First-principles data

1. C11b Hf2Cu: DFT (PBEsol) lowest zone-center optical phonon frequency (negative if imaginary) 125.9 cm⁻¹, average linear CTE at room temperature 8.493 ppm/K, mean Gruneisen parameter ⟨γ⟩ (300 K) 1.473, isobaric heat capacity Cp at room temperature 74.64 J/(mol K), standard entropy at 298.15 K 123.30 J/(mol K)